With r²SCANh, we obtain for Si2SeS3 (space group F222) a volume of the conventional unit cell (48 atoms) of 1292 Å³ and a volume per atom of 26.91 Å³.
With PET-MAD-S 1.6 (machine-learned potential), we obtain for ordered Ga0.5In0.5N (space group Cm) a volume of the conventional unit cell (32 atoms) of 428.3 Å³ and a volume per atom of 13.39 Å³.
With r²SCAN+D3(BJ)-ATM, we obtain for Ag2HgSiS3Te (space group Cm) a volume of the conventional unit cell (Z = 2) of 382.0 Å³ and a volume per atom of 23.88 Å³.
Calculations on Na5Ca2N (space group R-3m) with DFT (r2SCAN) yield a volume of the conventional unit cell (hexagonal axes) of 1512 Å³ and a number of formula units Z of 6.